First-principles data

Within DFT-PBEsol, tetragonal intermetallic Ti₂Co₂Cu [P4/mbm] is found to have an elastic stiffness constant C33 of 269.5 GPa, an elastic stiffness constant C44 of 68.97 GPa, a VRH Poisson's ratio of 0.334, a longitudinal acoustic velocity (polycrystalline average) of 6.058 km s⁻¹, a polycrystalline shear wave velocity of 3.023 km s⁻¹ and an elastic Debye temperature θD of 432.3 K. Within DFT-PBEsol, tetragonal tantalum cobalt silicide (TaCo₄Si₅) [P4/mmm] is found to have an elastic stiffness constant C33 of 321.4 GPa, an elastic stiffness constant C44 of 67.72 GPa, a VRH Poisson's ratio of 0.401, a longitudinal acoustic velocity (polycrystalline average) of 5.953 km s⁻¹, a polycrystalline shear wave velocity of 2.417 km s⁻¹ and an elastic Debye temperature θD of 362.8 K.